First-principles data

We ran HSE on rock-salt ScS (uniaxial strain ε = +2.4% along [110]) (remark: without LO-TO splitting) and found that its highest-frequency Γ mode without LO–TO splitting is 330 1/cm.